Calculated properties

When ordered Hf₀.₅Zr₁.₅Au [#99] is calculated with HISS, the unit cell volume is 125.9 Å³ and the number of atoms in the cell is 6.